According to Boltzmann transport at a constant relaxation time (r²SCAN's bands fitted to HSE06's, with spin-orbit coupling), beryllium oxide in Pnnm (temperature: 300, bands: hse06, doping: 19) has a thermopower at room temperature for 10¹⁹ cm⁻³ hole doping within the constant scattering time approximation of 362 μV K⁻¹, a hole conductivity effective mass at room temperature and a carrier concentration of 10¹⁹ cm⁻³ of 1.41 m_e, a Nv*K* (p-type, 10¹⁹ cm⁻³, 300 K) of 1.3, a p-type PF_max (300 K, τ = 10 fs) of 6.0 μW/(cm K²), a doping-optimized p-type power factor along the most favorable axis at room temperature for a 10 fs scattering time of 11.5 μW/(cm K²) and a p-type power factor anisotropy at room temperature (best-axis peak over worst-axis value at the same doping) of 6.1.